Calculated properties

1. Tutton salt Cs2Mg(SO4)2·6H2O: r2SCAN+U+rVV10 cell volume 703.7 Å³, number of formula units Z 2
2. FeNi (R-3m): GGA-PBEsol unit cell volume (hexagonal axes, Z = 3) 64.68 Å³
3. Na2ZnSn2S6 (Fdd2): rVV10 volume of the conventional unit cell (88 atoms) 2265 Å³
4. Na3TaF8 (sodium octafluorotantalate) (C2/c): PET-OMat-S+D3(BJ) (machine-learned potential) cell volume V 599.2 Å³, number of atoms in the cell 48
5. LiLuSTe (P3m1): r²SCAN volume of the conventional unit cell (Z = 1) 102.2 Å³, volume per atom 25.56 Å³
6. Ga5Cr7O17 (Cmcm): r2SCAN+U cell volume V (116 atoms) 1384 Å³, volume per atom 11.93 Å³
7. Zr4SnC2 (Cmcm): r²SCAN unit-cell volume 486.4 Å³, number of formula units Z 4
8. La6Cu8P8O3 (C222): r²SCAN cell volume V (Z = 2) 857.5 Å³
9. Bi2PdHfSe6 (P-3m1): r2SCAN+rVV10 cell volume V (Z = 1) 258.1 Å³
10. HfMo2C2N (P3m1): r2SCAN-L unit-cell volume 67.47 Å³, number of atoms in the cell 6
11. Rh2In2Sn (P-3m1): GGA-PBEsol conventional cell volume 94.23 Å³, number of formula units Z 1
12. Cu3VO4 (copper(I) orthovanadate) (I-42m): r2SCAN+U unit cell volume 183.8 Å³, number of formula units Z 2
13. SbF3 (Swarts reagent) (Ama2): r2SCAN+D4 cell volume 255.0 Å³, number of atoms in the cell 16
14. BiTlSeTe (P-6m2): r²SCAN volume of the unit cell (Z = 2) 263.5 Å³, volume per atom 32.94 Å³
15. LiNbF6 (C2221): r²SCAN unit cell volume 506.9 Å³, number of atoms in the cell 32, volume per atom 15.84 Å³
16. Pd2Cu3Cd4In (P4/mmm): r²SCAN cell volume (Z = 1) 163.0 Å³
17. Li2S (dilithium sulfide) (P63/mmc): DFT-LDA volume of the unit cell (6 atoms) 90.31 Å³
18. GdCu4Ga (F-43m): r²SCAN unit cell volume 354.5 Å³, number of formula units Z 4
19. Ni5AgCu4Sb2 (Cm): MACE-MPA-0 (machine-learned potential) volume of the conventional unit cell 320.7 Å³, number of atoms in the cell 24
20. PtNi7Ge4 (P-3m1): r2SCAN+rVV10 cell volume 142.1 Å³, number of formula units Z 1
21. LaYBi (P4/nmm): GGA-PBEsol volume of the unit cell (6 atoms) 188.5 Å³
22. Ba3Ti2SnO9 (Cmmm): GGA-PBE unit cell volume 405.1 Å³, number of atoms in the cell 30
23. V4GaS8 (F-43m): CHGNet 0.3.0 (machine-learned potential) unit-cell volume 917.5 Å³, number of atoms in the cell 52, volume per atom 17.64 Å³
24. Cs2Hg5 (C2/m): r²SCAN cell volume V 518.1 Å³, number of atoms in the cell 14